Computed values

Ta2Ga5 (P4/mbm)
functional: r2SCAN
unit cell volume: 236.7 Å³
number of atoms in the cell: 14

Ac2PH2Br (#164)
functional: r2SCAN
unit cell volume: 135.2 Å³
number of formula units Z: 1

WP (#225)
functional: PW91
unit cell volume (8 atoms): 123.1 Å³
volume per atom: 15.39 Å³

ScGe2 (C2/m)
functional: r2SCAN
unit cell volume (Z = 4): 242.3 Å³
volume per atom: 20.20 Å³

NaCrNbS4 (#10)
functional: PBE
unit cell volume: 144.1 Å³
number of atoms in the cell: 7
volume per atom: 20.58 Å³

KHgRuCl6 (#149)
functional: r²SCAN+rVV10
unit cell volume (Z = 1): 248.0 Å³
volume per atom: 27.55 Å³

TlGa3AlP5 (R3m)
functional: PET-MAD-S 1.6 (machine-learned potential)
unit cell volume (hexagonal axes, Z = 3): 649.7 Å³
volume per atom: 21.66 Å³

SrPdH6 (#166)
functional: MACE-MPA-0 (machine-learned potential)
unit cell volume (hexagonal axes, Z = 3): 249.4 Å³

Dy2Rh3Si (#166)
functional: r2SCAN
unit cell volume (hexagonal axes): 306.7 Å³
number of formula units Z: 3
volume per atom: 17.04 Å³

InGa2 (#139)
functional: WC
unit cell volume: 123.6 Å³
number of atoms in the cell: 6

SnS (#11)
functional: r²SCAN+rVV10
unit cell volume (Z = 2): 97.02 Å³

Fe3Ni3O8 (#166)
functional: CHGNet 0.3.0 (machine-learned potential)
unit cell volume (hexagonal axes, 42 atoms): 455.6 Å³

Ni2Sn2Al (#164)
functional: r2SCAN
unit cell volume: 82.80 Å³
number of atoms in the cell: 5

Ti2SiO6 (#5)
functional: PBEsol
unit cell volume (18 atoms): 317.5 Å³

La2AlN3 (#15)
functional: r2SCAN
unit cell volume (Z = 8): 735.8 Å³

CdZn4S3Se2 (#160)
functional: MACE-MPA-0 (machine-learned potential)
unit cell volume (hexagonal axes): 685.1 Å³
number of formula units Z: 3
volume per atom: 22.84 Å³